DFT results

Y2SbSe [Pmmn]; r²SCAN+rVV10, quasi-harmonic to first order, at constant pressure, with the electrons' part, if any; r2SCAN isobaric heat capacity at 300 K: 98.8 J/(mol K)